Simulation summary

the study of adsorption in HSE06 (starting from r2SCAN+rVV10's structures) run on HoSbTe3 (space group R3m, No. 160), (11-20) face finished: adsorption energy of CO by HSE06 = -0.55 eV